Simulation summary

Crystal & Symmetry & Case & Method & Remark & Result \\
\hline
Hf$_2$ZrSe$_6$ & - & free-standing 2D crystal & GGA-PBEsol & - & calculated widest gap near the Fermi level 0.365 eV; calculated gap between filled and empty levels 0.365 eV \\
PtBi$_2$Te & #166 & - & r2SCAN+rVV10 & - & field gradient Vzz (Bi) 17.3 ×10²¹ V/m²; field gradient's asymmetry (Bi) 0.00; quadrupole coupling size (Bi) 177 MHz; highest NQR line (Bi) 29.4 MHz; field gradient Vzz (Te) 9.07 ×10²¹ V/m²; field gradient's asymmetry (Te) 0.00 \\
Ca$_2$CuZn$_7$ & #115 & - & r2SCAN meta-GGA & - & mean Bader basin volume (Ca) 14.3 Å³; mean Bader basin volume (Cu) 18.1 Å³; mean Bader basin volume (Zn) 19.3 Å³ \\
Ag$_2$SnSSe$_2$ & #36 & - & PET-MAD-S 1.6 (machine-learned potential) & without LO-TO splitting & highest zone-center phonon 286 cm-1 \\
Hg$_2$CdSe$_3$ & #9 & conduction-band electrons & r2SCAN+SOC & The undoped crystal's own electrons and holes change the coefficient by 10 μV/K or more up to 10¹⁸ per cm³ at 300 K, up to 10¹⁸ at 600 K and up to 10¹⁹ at 900 K, and the second set's often at heavier doping and lower temperature too. Those values hang on the gap, and on giving electrons and holes the same relaxation time. r2SCAN can close a real gap & highest power factor over relaxation time (300 K) 0.57 ×10¹⁰ W/(m K² s); highest power factor over relaxation time (600 K) 1.9 ×10¹⁰ W/(m K² s); highest power factor over relaxation time (900 K) 4.0 ×10¹⁰ W/(m K² s) \\
KNaMnS3 & Cmcm & - & r2SCAN+rVV10 & - & magnetisation 0.24 T; spin polarisation at Fermi level 100 % \\
CaAcAgTe$_3$ & #11 & Mn$_\text{Ca}$ center & r2SCAN+rVV10 with HSE06 band edges & further charges may be stable & unpaired electrons (charge 0) 5 \\
Ba$_3$Sr$_3$As$_4$P$_2$ & #189 & - & r2SCAN+rVV10 & - & electron density of states mass 0.51 m_e; effective density of conduction states at 300 K 9.3e+18 per cm³; distance to the next conduction band 0.32 eV; hole mass 0.79 m_e; hole density of states mass 1.3 m_e; effective density of valence states at 300 K 3.5e+19 per cm³ \\
YScV2O8 & I-4m2 & - & r2SCAN meta-GGA & - & strongest infrared line 784 cm-1; strongest infrared line's intensity 5675 km/mol; total infrared intensity 13185 km/mol; highest polar longitudinal frequency 976 cm-1 \\
Ga2SeS2 & I41md & - & r2SCAN+rVV10 & - & hole mass (in the ab plane) 1.9 m_e; hole mass (along c) 2.6 m_e \\
Ba2MgAu3In4 & P-4m2 & - & r2SCAN meta-GGA & - & calculated band gap with spin-orbit coupling 0.00 eV \\
LaCuW$_2$O$_8$ & #2 & - & r2SCAN shifted to the HSE06 gap & - & refractive index at long wavelengths 2.16; electronic permittivity 4.67; refractive index at 589 nm 2.27; birefringence at long wavelengths 0.242; birefringence at 589 nm 0.324; Abbe number 12 \\
ZrIrSb & F-43m & at 600 K & r2SCAN meta-GGA & - & frequency below which heat is carried (50%) 77 cm-1; frequency below which heat is carried (90%) 152 cm-1 \\
CuFe2(AsO4)2(OH)2 & P-1 & - & r2SCAN+U & - & isochoric specific heat at 298 K 0.589 J/(g K) \\
Sr2CuAgAs2(10-12) surface & No. 187 & terminated by CuAs over 2 Sr, from the bulk band edges & r2SCAN meta-GGA & - & surface electron affinity 2.8 eV \\
Ni$_7$Pt & #225 & - & GGA-PBEsol & - & electron phonon coupling lambda (carriers by spin, minority) 0.35; transport electron phonon coupling (carriers by spin, minority) 0.39 \\
Pb$_2$CaNP & #123 & - & BEEF-vdW & - & volume 24 Å³/atom \\
TiN(100)/KHoS$_2$(10-14) stack & - & - & r2SCAN+rVV10 & - & shortest distance across 2.47 Å; interface dipole 0.136 eV \\
NiAlON & #129 & - & r2SCAN meta-GGA & - & states at the Fermi level per eV per atom of its element (Ni 3d) 0.31; states at the Fermi level per eV per atom of its element (Al 3p) 0.023; states at the Fermi level per eV per atom of its element (O 2p) 0.001; states at the Fermi level per eV per atom of its element (N 2p) 0.24 \\
Fe2NiAl3 & P4/mmm & - & TM & - & calculated band gap 0.0 eV \\
GaB$_2$As$_3$ & #186 & same cell size and shape as AlB$_2$As$_3$ & DFT-LDA & - & density of states within about 0.4 eV of the Fermi level 0.096 states/eV per atom \\
indium bismuthide & #129 & - & r2SCAN meta-GGA & - & root mean square Fermi speed 0.69 ×10⁶ m/s; coupling weighted logarithmic mean phonon energy 5.1 meV; coupling weighted root mean square phonon energy 7.8 meV; lambda times mean square phonon energy 31 meV²; phonon energy below which half of lambda lies 4.8 meV; highest phonon energy 17 meV \\
CsSmCdTe$_3$ & #63 & - & r2SCAN+rVV10 & - & mean Bader charge (Cs) 0.79 e; mean Bader charge (Sm) 1.78 e; mean Bader charge (Cd) 0.48 e; mean Bader charge (Te) -1.01 e \\
Cd$_7$ZnTe$_8$ & #216 & Zn$_\text{Cd}$ center, Wyckoff 4a (0, 0, 0), at the chemical potential limit that most favors the defect & r2SCAN+rVV10 with HSE06 band edges & - & formation energy with Fermi level at valence band top (charge 0) -0.02 eV \\
chalcopyrite ZnGeP2 & I-42d & - & r2SCAN meta-GGA & - & rms displacement along one axis at 0 K (Zn) 0.045 Å; rms displacement along one axis at 0 K (Ge) 0.039 Å; rms displacement along one axis at 0 K (P) 0.047 Å \\
HoTiGe & P4/nmm & - & r2SCAN meta-GGA & - & magnetic moment 1.8 μB/atom \\
La$_8$PtZn$_2$ & #12 & - & r2SCAN meta-GGA & - & plasma frequency 2.21 eV; rms Fermi velocity 2.45 ×10⁵ m/s; resistivity times mean free path 26.7 ×10⁻¹⁶ Ω m²; lowest plasma frequency 1.97 eV; highest plasma frequency 2.52 eV; resistivity times mean free path along best axis 20.5 ×10⁻¹⁶ Ω m² \\
AgAu & Pmma & 1 + 1 superlattice & DFT-LDA & - & density of states within about 0.4 eV of the Fermi level 0.291 states/eV per atom; shear modulus (Hill average) 37.98 GPa; Young's modulus (Hill average) 105.3 GPa; Poisson's ratio (Hill average) 0.386; longitudinal speed of sound in a polycrystal 3.652 km/s; transverse speed of sound in a polycrystal 1.574 km/s \\
Ac$_2$(CN$_2$)S$_2$ & #12 & - & r2SCAN meta-GGA & - & bulk modulus 70 GPa \\
Co$_3$ZnAl$_4$ & #123 & - & r2SCAN meta-GGA & - & volume 12 Å³/atom \\
lithium cyanamide & #139 & vanadium incorporated on the lithium sublattice & r2SCAN with HSE06 band edges & - & transition level above valence band (+2/+1) 1.41 eV; transition level below conduction band (+2/+1) 3.48 eV; transition level above valence band (+1/0) 3.26 eV; transition level below conduction band (+1/0) 1.63 eV; transition level above valence band (0/-1) 3.98 eV; transition level below conduction band (0/-1) 0.91 eV \\
Sr6Bi2AsI3 & C2/m & - & r2SCAN+rVV10 & - & quadrupole coupling size (As) 29.3 MHz; highest NQR line (As) 14.6 MHz \\